Simulation summary

## RbY(NH2)4 in C2/c
r2SCAN meta-GGA results
electric field gradient Vzz at Rb: 4.87 ×10²¹ V/m²
(Vxx − Vyy)/Vzz at the Rb site: 0.26
size of the Rb NMR quadrupolar coupling CQ: 15.7 MHz
highest nuclear quadrupole resonance frequency of rubidium: 7.94 MHz
electric field gradient Vzz at Y: -2.49 ×10²¹ V/m²
(Vxx − Vyy)/Vzz at the Y site: 0.91

## K₃Mn₂Cl₉ in C2/c, monoclinic
r2SCAN+U+rVV10 results
E_hull: 35 meV atom⁻¹
mass per unit volume: 2.53 g/cm3

## TiPd6Zn5 in P2/m
r2SCAN meta-GGA results
average net Bader charge per Ti atom: 1.52 e
average net Bader charge per Pd atom: -0.59 e
average net Bader charge per Zn atom: 0.41 e

## HfRhZn₂ in Pmmn, orthorhombic
r2SCAN meta-GGA results
compression modulus: 148 GPa

## RbGdMnSe₃ in Cmcm, orthorhombic
r2SCAN+rVV10 results
occupied Mn 3d band center relative to the valence band maximum: -2.51 eV
per-atom electron population of the occupied Se(4p) states: 4.9
occupied Se 4p band center relative to the valence band maximum: -1.95 eV

## Ba₂CeGaS₅ in Cmc2₁, orthorhombic
r2SCAN+rVV10 results
average net Bader charge per Ba atom: 1.49 e
average net Bader charge per Ce atom: 1.86 e
average net Bader charge per Ga atom: 1.23 e
average net Bader charge per S atom: -1.22 e

## Au₄PbP₁₀ in R3m, rhombohedral
r2SCAN shifted to the HSE06 gap results
calculated E_onset − Eg: 0.94 eV
photon energy at which the direct absorption coefficient reaches 10 μm⁻¹: 2.09 eV
α at 589 nm (direct transitions only): 11 per μm
photovoltaic efficiency limit of a 0.5 μm film from direct optical transitions: 8.9 %

## CaTaNi10 in Pmmm
r2SCAN + SOC results
upper bound on (BH)_max: 15 kJ/m³
spin part of the magnetisation: 0.28 T

## Hg₃Se₂Te in P3m1, trigonal
Stillinger-Weber (force field) results
min. optical phonon freq. at Γ (imag. as negative): 20.10 cm^-1

## Sc2HfAl in P4/mmm
r2SCAN meta-GGA results
magnetization M: 0.41 Bohr magnetons per atom

## C₁₈H₁₈O₄ in P1̄, triclinic
r2SCAN+rVV10 results
energy separation between the two highest valence bands: 0.01 eV

## ZrHf₃Al₂C₂ in P3m1, trigonal
DFT (PBEsol) results
average DOS within approximately ±0.2 eV of the Fermi level: 0.309 states/eV per atom
arithmetic mean of the Voigt and Reuss shear moduli: 107.7 GPa
aggregate Young's modulus Y (VRH): 257.3 GPa
elastic constant C11: 296.2 GPa
elastic constant C12: 67.95 GPa
elastic constant C13: 69.62 GPa